First-principles data

Cs2CaTe2 [Ibam]
functional: PET-OMat-S (machine-learned potential)
volume of the unit cell: 1031 Å³
number of atoms in the cell: 20

Yb2Zr4O11 [Cm]
functional: r2SCAN
cell volume (34 atoms): 409.4 Å³